According to r²SCAN, Al4P2AsSb (space group P3m1) has a conventional cell volume of 185.4 Å³ and a number of formula units Z of 1. According to MACE-MPA-0 (machine-learned potential), Ga2YN3 (space group Immm) has a conventional cell volume of 139.2 Å³ and a number of atoms in the cell of 12. According to r²SCAN, AlZnCu2Pt2Ti2 (space group P-4m2) has a conventional cell volume (8 atoms) of 113.5 Å³. At the PET-OMAD-S+D3(BJ) (machine-learned potential) level, fcc Ar (space group Fm-3m) shows a conventional cell volume of 155.9 Å³ and a number of atoms in the cell of 4. According to optB88-vdW, L10 PtV has a conventional cell volume (Z = 1) of 28.72 Å³. At the r²SCAN level, GaNb (space group Cmcm) shows a conventional cell volume of 131.8 Å³, a number of atoms in the cell of 8 and a volume per atom of 16.48 Å³. According to r2SCAN+D3(BJ), Sn3Pt2S8Se2 (space group P3m1) has a conventional cell volume (15 atoms) of 327.6 Å³. According to r²SCAN, cadmium(II) selenide (space group R3m) has a conventional cell volume (hexagonal axes, Z = 9) of 519.4 Å³. According to MACE-MPA-0 (machine-learned potential), Y4AgCd (space group P4/mmm) has a conventional cell volume of 170.1 Å³, a number of formula units Z of 1 and a volume per atom of 28.35 Å³. According to r²SCAN, Al2GaTi (space group P4/mmm) has a conventional cell volume of 61.16 Å³ and a number of atoms in the cell of 4. At the r2SCAN+rVV10 level, NbRh2RbO6 (space group P6322) shows a conventional cell volume (Z = 2) of 319.0 Å³. At the r²SCAN level, Ga2CoK (space group Cmme) shows a conventional cell volume of 418.1 Å³ and a number of atoms in the cell of 16. At the PBEsol level, AlB2-type manganese diboride shows a conventional cell volume (3 atoms) of 22.23 Å³. At the mBEEF level, Al3PtTa2 (space group R-3m) shows a conventional cell volume (hexagonal axes, Z = 3) of 272.1 Å³. According to HSE06, Ta2Mg2O7 (space group P-1) has a conventional cell volume of 138.7 Å³ and a number of formula units Z of 1. According to r2SCAN+rVV10, C7H5Cl2NO (space group P-1) has a conventional cell volume (64 atoms) of 728.3 Å³ and a volume per atom of 11.38 Å³. According to r²SCAN, copper(I) gallium oxide (space group Pna21) has a conventional cell volume of 190.6 Å³ and a number of atoms in the cell of 16. According to r2SCAN+rVV10, Pb3Te2I2 (space group C2/m) has a conventional cell volume (14 atoms) of 541.2 Å³. At the PET-MAD-S 1.6 (machine-learned potential) level, SnCSi (space group P3m1) shows a conventional cell volume (6 atoms) of 103.8 Å³. According to PET-OMat-S (machine-learned potential), Ga2TaTi3C2 (space group P3m1) has a conventional cell volume (8 atoms) of 111.8 Å³. According to HSE06, Rh2USi2 (space group I4/mmm) has a conventional cell volume of 162.1 Å³ and a number of atoms in the cell of 10. At the r²SCAN level, Au5AgPd6 (space group Cmmm) shows a conventional cell volume (Z = 2) of 390.5 Å³. According to MACE-MPA-0 (machine-learned potential), GeSc2SeTe3 (space group Imm2) has a conventional cell volume of 401.0 Å³ and a number of atoms in the cell of 14. At the MACE-MPA-0 (machine-learned potential) level, Nb2TaCN2 (space group P3m1) shows a conventional cell volume (Z = 1) of 67.07 Å³. At the PBEsol level, CuNi (space group Pm-3m) shows a conventional cell volume of 21.60 Å³ and a number of atoms in the cell of 2. At the LDA level, MoHfSr2O6 (space group Fm-3m) shows a conventional cell volume (Z = 4) of 509.0 Å³. At the PBEsol level, NbZrLaO6 (space group P312) shows a conventional cell volume (Z = 1) of 127.4 Å³ and a volume per atom of 14.16 Å³. According to r²SCAN, CdTl2O2 (space group P63mc) has a conventional cell volume (Z = 2) of 191.4 Å³ and a volume per atom of 19.14 Å³. At the PET-MAD-S 1.6 (machine-learned potential) level, Sb3Se2 (space group P-421m) shows a conventional cell volume of 294.2 Å³, a number of atoms in the cell of 10 and a volume per atom of 29.42 Å³. At the PBEsol level, ScAlN2 (space group R-3m) shows a conventional cell volume (hexagonal axes) of 116.9 Å³ and a number of formula units Z of 3. According to PBEsol, Zn4CuIr (space group P4/mmm) has a conventional cell volume (Z = 1) of 95.55 Å³. According to r²SCAN, InPdRhLi (space group F-43m) has a conventional cell volume of 240.5 Å³ and a number of atoms in the cell of 16.